Ba2B5O9(OH) (No. 14) by HSE06 hybrid DFT => theoretical band-gap energy 6.59 eV
Cs3VS4 (Pnma) by HSE06 hybrid DFT => theoretical band-gap energy 2.88 eV
La3Li3Bi4 (No. 220) by PBEsol0 => theoretical band-gap energy 1.27 eV
trippkeite copper(II) metaarsenite by PBE0 => theoretical band-gap energy 4.20 eV
LiBGeO4 (No. 82) by QSGW => theoretical band-gap energy 9.24 eV
SrAl4S7 (No. 15) by HSE06 hybrid DFT => theoretical band-gap energy 3.86 eV
MgTa2C (No. 160) by optB86b-vdW => theoretical band-gap energy 0.00 eV
Li2AgI3 (No. 9) by HSE06 hybrid DFT => theoretical band-gap energy 4.13 eV